Calculated properties

LiRhF6 [R-3]
functional: PBEsol+SOC
remark: other calculations of this phase find no net moment
magnetic moment per formula unit: 1.96 μB

Na2SO4 [Fddd]
functional: r2SCAN+rVV10
magnetic moment per formula unit: 0.00 μB

MnPtNi4 [Cmmm]
functional: WC
total magnetic moment: 6.09 μB per formula unit

Ti6Ge2N9 [R-3m]
functional: DFT-r2SCAN
magnetic moment: 0.00 μB per formula unit

Ce3Ti2N6 [I4/mmm]
functional: DFT-r2SCAN
total magnetization per formula unit: 0.00 μB

Sr8Se5S2 [I4/mmm]
functional: r2SCANh
net magnetic moment: 0.00 μB per formula unit

KV2O5 [Pmmn]
functional: DFT-PBEsol
remark: doubtful: a reported test of magnetic order or of stability may not show what is said of it; other calculations of this phase find no net moment
total magnetic moment: 1.00 μB/formula unit

TeSeO4 [Ima2]
functional: r2SCANh
total spin moment: 0.00 μB/formula unit

MgBeSi2P4 [I-4]
functional: DFT-r2SCAN
magnetic moment per formula unit: 0.00 μB

Hf2CS2 [P-3m1]
functional: r2SCAN+rVV10
net magnetic moment: 0.00 μB per formula unit

Eu2ZnVO2Se2 [P3m1]
functional: DFT-r2SCAN
net moment: 0.00 μB/formula unit

sulvanite-type Cu3TaS4
functional: DFT-HSE06
magnetic moment per formula unit: 0.00 μB